DFT results

Formula; Space group; Functional; Remark; Curie temperature [K]; Mean-field ordering temperature [K]; Curie–Weiss temperature [K]; Bandwidth of spin-wave excitations [meV]
V4WMn5 intermetallic; P4/mmm; r2SCAN meta-GGA; may be wrong, to judge by measurements; 2440; 3640; -6560; 943